Calculated properties

1. orthorhombic Ti-Mn-Sn compound Ti7Mn8Sn5 (Cmcm): DFT (r2SCAN) theoretical density 6.56 g/cm³, formation energy ΔE_cp relative to the most competing phases 53 meV atom⁻¹, atomisation energy per atom 3.95 eV/atom, density of states at the Fermi level 0.68 per eV per atom
2. monoclinic FePSe (P21/c), (0 0 1) surface, 10.6 Å film: hybrid DFT (HSE06) calculated band-gap energy 1.04 eV
3. trigonal magnesium zinc selenide (Mg13ZnSe14) (P3m1): r²SCAN+rVV10 net magnetic moment μ 0.00 μB per atom
4. SrAg5Te4 (Immm): r²SCAN+rVV10 N(E_F) with SOC 0.44 per eV per atom
5. cubic Co-Fe compound CoFe7 (Fm-3m): PBEsol+SOC density of electronic states g(E) within roughly 0.2 eV on either side of the Fermi level 1.278 states/eV per atom, highest spin magnetic moment among all atomic sites 2.580 μB, maximum on-site orbital magnetic moment (absolute value) 0.115 μB
6. hexagonal zinc telluride (ZnTe) (P63mc), Cu(Zn) defect, site 2b at 1/3 2/3 0.12: hybrid DFT (HSE06) (remark: further charges may be stable) (-/0) level relative to the valence band maximum 0.30 eV, (-/0) level's depth below the conduction band minimum 2.02 eV; vs expt.: ZnTe (F-43m): defect level above the valence band = 0.148 eV (for Cu, acceptor)
7. trigonal silver copper neptunium chloride (AgCuNpCl6) (P-31c): r²SCAN+U+rVV10 number of electrons in occupied 4d states per Ag atom 9.9, occupied Ag 4d band center relative to the valence band maximum -2.35 eV, number of electrons in occupied 3d states per Cu atom 9.9, occupied Cu 3d band center relative to the valence band maximum -1.27 eV, number of electrons in occupied 6d states per Np atom 2.1, number of electrons in occupied 5f states per Np atom 3.9
8. trigonal strontium germanide (SrGe2) (P-3m1): DFT (r2SCAN) Sr 4d contribution to N(E_F) in states per eV per Sr atom 0.089, Ge 4s contribution to N(E_F) in states per eV per Ge atom 0.022, Ge 4p contribution to N(E_F) in states per eV per Ge atom 0.060
9. tetragonal Pd-Pt-Au compound Pd12Pt3Au (P4/mmm): DFT (r2SCAN) net magnetic moment μ 0.34 μB per atom
10. Ga5Pb (Cmmm): DFT (r2SCAN) average volume per atom 20.7 Å3/atom
11. monoclinic magnesium zinc sulfide (Mg2ZnS3) (Cc), Bi(Mg) defect (site 2 of 2), 1 in 12: hybrid DFT (HSE06) calculated maximum gap around the Fermi energy 1.245 eV, calculated E_gap (HOMO-LUMO) 1.245 eV, net spin magnetic moment per cell 1 μB, highest spin magnetic moment among all atomic sites 0.308 μB
12. triclinic strontium copper tungsten oxide (Sr8CuW3O18) (P-1): r²SCAN+U net magnetic moment μ 0.03 μB per atom